With r2SCAN meta-GGA, we obtain for CeOsB4 (Cmmm) a unit-cell volume of 253.4 Å³ and a number of formula units Z of 4.

Calculations on B2 nickel monoaluminide with HISS yield a volume of the unit cell of 23.27 Å³ and a number of atoms in the cell of 2.

With CHGNet 0.3.0 (machine-learned potential), we obtain for Sn₃PbS₄ (R3̄m) a conventional cell volume (hexagonal axes, Z = 3) of 612.7 Å³.

Calculations on HfLiSe₂ (R3̄m) with r2SCAN meta-GGA yield a volume of the conventional unit cell (hexagonal axes, Z = 6) of 475.9 Å³ and a volume per atom of 19.83 Å³.

Calculations on gadolinium borate (GdBO₃) (R3̄c) with r2SCAN meta-GGA yield a volume of the conventional unit cell (hexagonal axes) of 372.6 Å³ and a number of atoms in the cell of 30.

Calculations on silver metaborate (AgBO₂) (I4̄2d) with HSE06+D3 yield a unit cell volume (Z = 4) of 144.2 Å³.

Calculations on lanthanum ditelluride (LaTe₂) (Pma2) with DFT (PBEsol) yield a cell volume V of 369.2 Å³, a number of atoms in the cell of 12 and a volume per atom of 30.76 Å³.

Calculations on dhcp aluminum (P6₃/mmc) with MACE-MPA-0 (machine-learned potential) yield a conventional cell volume (4 atoms) of 65.85 Å³.

Calculations on MoPtTe₄ (P2/m) with optB88-vdW yield a volume of the unit cell of 165.0 Å³, a number of formula units Z of 1 and a volume per atom of 27.49 Å³.

With PET-OMAD-S (machine-learned potential), we obtain for InNaS₂ (I4̄2d) a unit cell volume of 420.9 Å³ and a number of formula units Z of 4.

Calculations on Y₄Sr₄Ba (I4/mmm) with vdW-DF3-opt2 yield a volume of the conventional unit cell (18 atoms) of 721.1 Å³.

Calculations on ZnMoS4 (I-4) with r2SCAN meta-GGA yield a volume of the unit cell of 296.6 Å³ and a number of formula units Z of 2.